Calculated properties

r2SCAN run on Gd3In5O12 (P-3m1) finished: crystallographic density Dx = 7.22 g/cm^3, E_hull (compound itself excluded from the hull) = 48 meV/atom, cohesive energy = 5.42 eV per atom
r²SCAN+rVV10 run on TmMg (110)/TmNiSb (110) stack finished: d_min (film–substrate) = 2.50 angstrom, dipole-induced potential shift at the interface = 0.07 eV
r2SCAN run on YbAs2O6 (P-31m) finished: N_5d(EF) of Yb in states/(eV·Yb atom) = 0.007, N_4f(EF) of Yb in states/(eV·Yb atom) = 2.70, N_4s(EF) of As in states/(eV·As atom) = 0.035, N_4p(EF) of As in states/(eV·As atom) = 0.001, N_2p(EF) of O in states/(eV·O atom) = 0.015
r2SCAN run on Ba2YNbO6 (Pn-3) finished: formation energy from the elements = -3.4 eV per atom
r2SCAN run on Pd5AuAl6 (Cmmm) finished: calculated band gap Eg = 0.0 eV
PBEsol run on TaW3Mo4 (Pmmm), on the lattice of TaNb3Mo4 finished: lowest zone-center optical phonon frequency (negative if imaginary) = 94.20 cm-1
HSE06 run on Cu5Cl7 (P-1) finished: calculated bandgap Eg for a single spin orientation = 3.73 eV
r2SCAN run on BiTa7O19 (P-6c2) finished: self-trapped electron level depth = 0.56 eV, self-trapping energy EST for electrons = 0.20 eV
r2SCAN run on SrCu5In2 (Immm) finished: real part ε1 of the complex permittivity for 633 nm light = -17, imaginary part of the dielectric constant at a wavelength of 633 nm = 11
r2SCAN run on BaZnOS (Cmcm) finished: size of the Zn NMR quadrupolar coupling CQ = 1.94 MHz, frequency of the uppermost Zn NQR line = 0.573 MHz, electric field gradient (EFG) Vzz at oxygen nuclei = 7.17 ×10²¹ V/m², ηQ(O) = 0.02, size of the O NMR quadrupolar coupling CQ = 4.44 MHz, frequency of the uppermost O NQR line = 1.33 MHz
r2SCAN run on Ca7AuSn16O32 (Cm) finished: crystallographic density Dx = 5.58 g/cm^3, E_hull (compound itself excluded from the hull) = 159 meV/atom, cohesive energy = 4.84 eV per atom
r²SCAN+rVV10 with HSE06 band edges run on AgCuAl2Te4 (I-4), Cu vacancy, in the growth that favours it most finished: formation energy for EF in the middle of the band gap = -0.49 eV